Calculated properties

PBEsol+DMFT at 600 K with a fixed double counting, paramagnetic predicts that zinc-blende VN (double counting: fixed, bands: pbesol, kelvin: 600) has a gap in the paramagnetic DMFT spectral function of 0.0 eV, a DMFT mass enhancement 1/Z of 1.75, a DMFT Sommerfeld coefficient C$_{el}$/T per formula unit of 9.8 mJ/(mol K²), a maximum persistent local moment μ$_{loc}$ (one Cartesian component, paramagnetic DMFT) of 0.60 μ_B and a maximum DMFT instantaneous local moment √⟨m_z²⟩ of 1.82 μ_B. When VN (B1, Fm-3m) is measured, the Sommerfeld coefficient is 8.6 mJ/(mol K²) (low-temperature specific heat). When VN (NaCl type, Fm-3m) is measured, the band gap is 0 eV (a metal, no gap). PBEsol+DMFT at 600 K with a fixed double counting, paramagnetic predicts that L10 NiPt [#123] (double counting: fixed, bands: pbesol, kelvin: 600) has a gap in the paramagnetic DMFT spectral function of 0.0 eV, a DMFT mass enhancement 1/Z of 1.55, a DMFT Sommerfeld coefficient C$_{el}$/T per formula unit of 13.7 mJ/(mol K²), a maximum persistent local moment μ$_{loc}$ (one Cartesian component, paramagnetic DMFT) of 0.31 μ_B and a maximum DMFT instantaneous local moment √⟨m_z²⟩ of 1.07 μ_B. When Pt0.5Ni0.5 (alloy, disordered fcc, Fm-3m) is measured, the band gap is 0 eV (a metal, no gap) and the Sommerfeld coefficient is 12.81 mJ/(mol K²) (polycrystal, disordered, low-temperature specific heat).